With DFT-r2SCAN, we obtain for HfTaAl6 (space group P4/mmm) a theoretical bandgap energy of 0.00 eV.

Calculations on Hf2Ir3Al (space group P6_3/mmc, no. 194) with DFT-r2SCAN yield a maximum ρλ over the transport axes of 15.9 ×10⁻¹⁶ Ω m².

Calculations on Sn3Si7 (space group R3m, no. 160) with MACE-MPA-0 (machine-learned potential) yield a lowest ω_opt(Γ) (< 0 if imaginary) of 42.00 1/cm.

Calculations on Ca2Ni2Si (space group Fdd2, no. 43) with DFT-HSE06 yield a theoretical bandgap energy of 0.00 eV.

Calculations on AgCu8 (space group I4/mmm, no. 139) (ε_biax = +2.4% in the (001) plane, all other strains zero) with EAM (force field) yield a lowest ω_opt(Γ) (< 0 if imaginary) of 53.04 1/cm.

Calculations on ZnCoPuO6 (space group P-31c, no. 163) with DFT-HSE06 yield a theoretical bandgap energy of 2.35 eV.

Calculations on BaAuF6 (space group C2/m, no. 12) with DFT-r2SCAN yield a zz component of the Ba electric-field-gradient tensor in its principal axis system of -19.0 ×10²¹ V/m², a η of the EFG at Ba of 0.49, a modulus of the barium nuclear quadrupole coupling e²Qq/h of 109 MHz and a highest NQR transition frequency for Ba of 56.5 MHz.

Calculations on melt-quenched amorphous Ta0.59Sc0.23Ti0.13La0.05O2.155 with r²SCAN+rVV10 (remark: a learned potential made the glass) yield a dens. of 6.66 g/cc.

With r²SCAN with HSE06 band edges, we obtain for substitutional sulfur on the fluorine site in Ba3HfF10 (space group Cmcm, no. 63) (8g site at (0.16, 0.6, 0.25)) (remark: further charges may be stable) a (3+/2+) level relative to the valence band maximum of 2.55 eV, a (3+/2+) level's depth below the conduction band minimum of 6.41 eV, a (2+/+) level relative to the valence band maximum of 2.77 eV, a (2+/+) level's depth below the conduction band minimum of 6.18 eV, a (+/0) level relative to the valence band maximum of 3.56 eV and a (+/0) level's depth below the conduction band minimum of 5.39 eV.

Calculations on LaPSe (space group Pnma) with DFT-HSE06 yield a theoretical bandgap energy of 0.94 eV.

With r²SCAN+rVV10 shifted to the HSE06 gap, we obtain for C17H16HgO2S2 (space group P2_1, no. 4) a photon energy hν at the 1 per micron onset of direct absorption of 2.97 eV, a theoretical absorption onset relative to the band gap of 0.02 eV, a photon energy hν at the 10 per micron onset of direct absorption of 3.00 eV, a direct absorption coefficient at 589 nm of 0.00 per μm and an ideal solar conversion efficiency of a 0.5 micron thick PV cell without phonon-assisted absorption of 4.9 %.

Calculations on Ge2As2Se5 (space group P-3m1, no. 164) with rev-vdW-DF2 yield an E_f of -0.17 eV atom⁻¹.

With DFT-r2SCAN, we obtain for La2CoRhN (space group P4/mmm, no. 123) a La 5d PDOS at EF (states/eV/La atom) of 0.18, a La 4f PDOS at EF (states/eV/La atom) of 0.030, a Co 3d PDOS at EF (states/eV/Co atom) of 0.72, a Rh 4d PDOS at EF (states/eV/Rh atom) of 0.34 and a N 2p PDOS at EF (states/eV/N atom) of 0.084.

Calculations on Sc2P (space group P4/nmm, no. 129) with DFT-r2SCAN yield an E_f of -1.18 eV atom⁻¹.

With DFT-r2SCAN, we obtain for a-Mo0.52W0.25Ni0.14Co0.09 (remark: a learned potential made the glass; some cells are partly ordered) a dens. of 12.2 g/cc.

With r²SCAN+rVV10, we obtain for SrPd2Bi2 (space group P2_1/m, no. 11) a real dielectric function ε1(633 nm) of -5.2 and an ε″(633 nm) of 9.1.

Calculations on the (110) surface of Cs5AgBr4 (space group I4/mmm) (14.5 Å film) with DFT-PBEsol yield a theoretical bandgap energy of 1.85 eV.

Calculations on Y2Te3 (space group C2/m) (at 300 K) with r²SCAN+rVV10 yield a lattice thermal conductivity κL of 3.2 W m⁻¹ K⁻¹, a kL (no isotope scattering) of 3.3 W m⁻¹ K⁻¹, a κ_lat (grain size 100 nm) of 2.0 W m⁻¹ K⁻¹, a lattice contribution to the thermal diffusivity of 2.8 mm²/s, a heat capacity at constant volume (Cv) of 1.17 MJ/(m³ K) and a mode-heat-capacity-weighted average anharmonic linewidth as a percentage of frequency of 1.0.

Calculations on CsCl-type YTl (space group Pm-3m, no. 221) with DFT-r2SCAN (remark: metallic, and in good metals electrons carry most of the heat) yield an electronic thermal conductivity κe at room temperature estimated using the Wiedemann-Franz law of 21 W m⁻¹ K⁻¹, a ratio of bulk to shear moduli (K/G) of 2.92, a P-wave velocity VP of 3.13 km s⁻¹, a transverse acoustic velocity of 1.52 km s⁻¹, an average sound velocity of 1.71 km s⁻¹, a θ_Debye of 169 K and a κ_min of 0.38 W m⁻¹ K⁻¹.

Calculations on Nb4FeGe3 (space group I4/mcm, no. 140) with DFT-r2SCAN yield a K0 of 182 GPa.

With r²SCAN+U+rVV10, we obtain for Ti2SnO6 (space group Pbcn, no. 60) an E_f of -2.86 eV atom⁻¹.

With DFT-r2SCAN, we obtain for sphalerite-type CdSe a r2SCAN electronic dielectric constant of 6.53. Experimentally, CdSe (P63mc) has an electronic permittivity of 6.

Calculations on GaCr(BO3)2 (space group R-3, no. 148) with r²SCAN+U yield a ratio of bulk to shear moduli (K/G) of 1.75, a P-wave velocity VP of 9.06 km s⁻¹, a transverse acoustic velocity of 5.15 km s⁻¹, an average sound velocity of 5.73 km s⁻¹, a θ_Debye of 832 K and a κ_min of 2.6 W m⁻¹ K⁻¹.

With r²SCAN+U, we obtain for Cu2Pd3O8 (space group C2/m) a volume of 11.1 A^3/atom.